Simulation summary

When Ag2BiNi2V2O8(AsO4) [C2/c] is calculated with r²SCAN+U (remark: the magnetic order is undecided), the net magnetic moment is 0.00 μB/formula unit. When LuFe2O4 [P2/m] is calculated with r²SCAN+U, the net magnetic moment is 0.00 μB/formula unit. When B19 TiPt [Pmma, orthorhombic] is calculated with MS2, the net magnetic moment is 0.00 μB/formula unit. We ran DFT (r2SCAN) on HfNb2C3 (hafnium niobium carbide) [P-3m1, trigonal] and found that its net magnetic moment is 0.00 μB/formula unit. We ran DFT (r2SCAN) on LuAlF6 (lutetium aluminum fluoride) [C222_1, orthorhombic] and found that its net magnetic moment is 0.00 μB/formula unit. We ran r²SCAN+rVV10 on Cs2PbBr2Cl4 [I4/mmm, tetragonal] and found that its net magnetic moment is 0.00 μB/formula unit. We ran DFT (r2SCAN) on cubic LaOF [F-43m, cubic] and found that its net magnetic moment is 0.00 μB/formula unit. When Ag2Zn2O5 [Pna21] is calculated with DFT (r2SCAN), the net magnetic moment is 0.00 μB/formula unit.